Crystal & Space group & Method & Cu quadrupolar coupling constant C$_Q$ (absolute value) [MHz] & Cu NQR frequency ν$_{NQR}$ (highest line) [MHz] & EFG V$_{zz}$ (Ge) [×10²¹ V/m²] & Asymmetry parameter of the electric field gradient at Ge & Ge quadrupolar coupling constant C$_Q$ (absolute value) [MHz] & Ge NQR frequency ν$_{NQR}$ (highest line) [MHz] \\
\hline
La$_3$CuGeS$_7$ & No. 173 & r²SCAN & 41.8 & 20.9 & -2.18 & 0.00 & 10.3 & 1.72 \\